crystal; space group; functional; closest Mg–Ag contact distance [Å]; closest Mg–Zn contact distance [Å]; closest Ba–Mg contact distance [Å]
BaMg4AgZn2; R-3m; r²SCAN; 2.67; 2.73; 3.66